DFT results

We ran DFT-r2SCAN on Ga₈Ir₃Tb₃ in Immm, orthorhombic (remark: 4f levels left out) and found that its convex hull distance ΔE_hull is 59 meV/atom, its electronic density of states at the Fermi level N(E_F) is 0.44 per eV per atom, its bare Sommerfeld coefficient is 14.4 mJ/(mol K²), its mass density is 10.65 g cm⁻³ and its formation energy with SOC is -0.751 eV per atom.

We ran DFT-r2SCAN on AuPd₅P in P4/mmm, tetragonal and found that its convex hull distance ΔE_hull is 0.0 meV/atom, its cohesive energy of the solid is 4.24 eV per atom, its electronic density of states at the Fermi level N(E_F) is 0.43 per eV per atom, its bare Sommerfeld coefficient is 7.00 mJ/(mol K²), its mass density is 11.77 g cm⁻³ and its formation energy with SOC is -0.344 eV per atom.

When RhSc₂Si₃ in P6₃/mmc, hexagonal is calculated with DFT-r2SCAN, the convex hull distance ΔE_hull is 43 meV/atom, the cohesive energy of the solid is 5.46 eV per atom, the electronic density of states at the Fermi level N(E_F) is 0.29 per eV per atom, the bare Sommerfeld coefficient is 4.02 mJ/(mol K²) and the mass density is 4.58 g cm⁻³.

When Pd₂Ba₆N in P2₁/c, monoclinic is calculated with DFT-r2SCAN, the convex hull distance ΔE_hull is 49 meV/atom, the cohesive energy of the solid is 3.25 eV per atom, the electronic density of states at the Fermi level N(E_F) is 0.73 per eV per atom, the bare Sommerfeld coefficient is 15.57 mJ/(mol K²) and the mass density is 5.14 g cm⁻³.

We ran DFT-r2SCAN on Cu₄Mg₂Ca₃ in C2/m, monoclinic and found that its convex hull distance ΔE_hull is 39 meV/atom, its cohesive energy of the solid is 2.88 eV per atom, its electronic density of states at the Fermi level N(E_F) is 0.51 per eV per atom, its bare Sommerfeld coefficient is 10.71 mJ/(mol K²) and its mass density is 3.56 g cm⁻³.

We ran DFT-r2SCAN on Pd₂RhNb in I4/mmm, tetragonal and found that its convex hull distance ΔE_hull is 66 meV/atom, its cohesive energy of the solid is 5.44 eV per atom, its electronic density of states at the Fermi level N(E_F) is 0.46 per eV per atom, its bare Sommerfeld coefficient is 4.32 mJ/(mol K²) and its mass density is 11.29 g cm⁻³.

When Pd₄Mg₄Y₃ in Immm, orthorhombic is calculated with DFT-r2SCAN, the convex hull distance ΔE_hull is 44 meV/atom, the cohesive energy of the solid is 3.89 eV per atom, the electronic density of states at the Fermi level N(E_F) is 0.52 per eV per atom, the bare Sommerfeld coefficient is 13.5 mJ/(mol K²) and the mass density is 5.65 g cm⁻³.

We ran DFT-r2SCAN on Co₄Ti₂Zr₃ in C2/m, monoclinic and found that its convex hull distance ΔE_hull is 163 meV/atom, its cohesive energy of the solid is 5.20 eV per atom, its electronic density of states at the Fermi level N(E_F) is 0.70 per eV per atom, its bare Sommerfeld coefficient is 14.85 mJ/(mol K²) and its mass density is 7.02 g cm⁻³.

When Pt₄Pd₅Mn₄ in I4/m, tetragonal is calculated with DFT-r2SCAN, the convex hull distance ΔE_hull is 29 meV/atom, the cohesive energy of the solid is 4.79 eV per atom, the electronic density of states at the Fermi level N(E_F) is 0.59 per eV per atom, the bare Sommerfeld coefficient is 18.2 mJ/(mol K²), the mass density is 13.16 g cm⁻³ and the formation energy with SOC is -0.454 eV per atom.

We ran DFT-r2SCAN on MoZr₂Ge₂ in P4/mbm, tetragonal and found that its convex hull distance ΔE_hull is 14 meV/atom, its cohesive energy of the solid is 5.69 eV per atom, its electronic density of states at the Fermi level N(E_F) is 0.30 per eV per atom, its bare Sommerfeld coefficient is 3.55 mJ/(mol K²) and its mass density is 7.88 g cm⁻³.

We ran DFT-r2SCAN on OsPuB₄ in Pbam, orthorhombic and found that its convex hull distance ΔE_hull is 5 meV/atom, its cohesive energy of the solid is 6.58 eV per atom, its electronic density of states at the Fermi level N(E_F) is 0.30 per eV per atom, its bare Sommerfeld coefficient is 4.32 mJ/(mol K²), its mass density is 12.81 g cm⁻³ and its formation energy with SOC is -0.574 eV per atom.

When Bi₂MnY₆ in P6̄2m, hexagonal is calculated with r2SCAN+rVV10, the convex hull distance ΔE_hull is 0.0 meV/atom, the cohesive energy of the solid is 4.44 eV per atom, the electronic density of states at the Fermi level N(E_F) is 0.30 per eV per atom, the bare Sommerfeld coefficient is 6.39 mJ/(mol K²), the mass density is 6.44 g cm⁻³ and the formation energy with SOC is -0.572 eV per atom.

When Ga₂Ni₂La in Fddd, orthorhombic is calculated with DFT-r2SCAN, the convex hull distance ΔE_hull is 20 meV/atom, the cohesive energy of the solid is 4.34 eV per atom, the electronic density of states at the Fermi level N(E_F) is 0.70 per eV per atom, the bare Sommerfeld coefficient is 8.20 mJ/(mol K²) and the mass density is 7.42 g cm⁻³.

We ran DFT-r2SCAN on Ag₄SeF in P2₁/m, monoclinic and found that its convex hull distance ΔE_hull is 65 meV/atom, its cohesive energy of the solid is 2.91 eV per atom, its electronic density of states at the Fermi level N(E_F) is 0.25 per eV per atom, its bare Sommerfeld coefficient is 3.54 mJ/(mol K²) and its mass density is 7.69 g cm⁻³.

When AlZn₅Ag₆ in Cmmm, orthorhombic is calculated with DFT-r2SCAN, the convex hull distance ΔE_hull is 20 meV/atom, the cohesive energy of the solid is 2.38 eV per atom, the electronic density of states at the Fermi level N(E_F) is 0.23 per eV per atom, the bare Sommerfeld coefficient is 6.5 mJ/(mol K²) and the mass density is 8.90 g cm⁻³.

We ran r2SCAN+rVV10 on AuAgBaSb₂ in I4̄m2, tetragonal and found that its convex hull distance ΔE_hull is 63 meV/atom, its cohesive energy of the solid is 3.53 eV per atom, its electronic density of states at the Fermi level N(E_F) is 0.25 per eV per atom, its bare Sommerfeld coefficient is 2.90 mJ/(mol K²), its mass density is 8.45 g cm⁻³ and its formation energy with SOC is -0.572 eV per atom.

We ran DFT-r2SCAN on InMnPd₂ in Fm3̄m, cubic and found that its convex hull distance ΔE_hull is 0.0 meV/atom, its cohesive energy of the solid is 4.02 eV per atom, its electronic density of states at the Fermi level N(E_F) is 0.41 per eV per atom, its bare Sommerfeld coefficient is 3.84 mJ/(mol K²) and its mass density is 9.80 g cm⁻³.

We ran r2SCAN+rVV10 on CsAg2ReBr8 in P-1 and found that its convex hull distance ΔE_hull is 52 meV/atom, its cohesive energy of the solid is 2.92 eV per atom, its electronic density of states at the Fermi level N(E_F) is 0.35 per eV per atom, its bare Sommerfeld coefficient is 10.0 mJ/(mol K²), its mass density is 5.36 g cm⁻³ and its formation energy with SOC is -0.661 eV per atom.

We ran r2SCAN+rVV10 on NaAu2Sb2 in C2/m and found that its convex hull distance ΔE_hull is 30 meV/atom, its cohesive energy of the solid is 3.10 eV per atom, its electronic density of states at the Fermi level N(E_F) is 0.21 per eV per atom, its bare Sommerfeld coefficient is 2.50 mJ/(mol K²), its mass density is 8.99 g cm⁻³ and its formation energy with SOC is -0.228 eV per atom.

When FeSc₃Si₃ in Pnma, orthorhombic is calculated with DFT-r2SCAN, the convex hull distance ΔE_hull is 17 meV/atom, the cohesive energy of the solid is 5.14 eV per atom, the electronic density of states at the Fermi level N(E_F) is 0.40 per eV per atom, the bare Sommerfeld coefficient is 6.51 mJ/(mol K²) and the mass density is 3.87 g cm⁻³.

We ran DFT-r2SCAN on Co2CrAl in Fm-3m and found that its convex hull distance ΔE_hull is 73 meV/atom, its cohesive energy of the solid is 4.33 eV per atom, its electronic density of states at the Fermi level N(E_F) is 0.53 per eV per atom, its bare Sommerfeld coefficient is 5.04 mJ/(mol K²) and its mass density is 7.19 g cm⁻³.

When MnNiSi2 in P21 is calculated with DFT-r2SCAN, the convex hull distance ΔE_hull is 29 meV/atom, the cohesive energy of the solid is 4.69 eV per atom, the electronic density of states at the Fermi level N(E_F) is 0.18 per eV per atom, the bare Sommerfeld coefficient is 1.68 mJ/(mol K²) and the mass density is 6.26 g cm⁻³.

When Sr₄P in Fdd2, orthorhombic is calculated with r2SCAN+rVV10, the convex hull distance ΔE_hull is 65 meV/atom, the cohesive energy of the solid is 2.85 eV per atom, the electronic density of states at the Fermi level N(E_F) is 0.10 per eV per atom, the bare Sommerfeld coefficient is 1.15 mJ/(mol K²) and the mass density is 2.80 g cm⁻³.

When polarite (BiPbPd₂) is calculated with DFT-r2SCAN, the convex hull distance ΔE_hull is 16 meV/atom, the cohesive energy of the solid is 3.60 eV per atom, the electronic density of states at the Fermi level N(E_F) is 0.36 per eV per atom, the bare Sommerfeld coefficient is 3.44 mJ/(mol K²), the mass density is 12.34 g cm⁻³ and the formation energy with SOC is -0.226 eV per atom.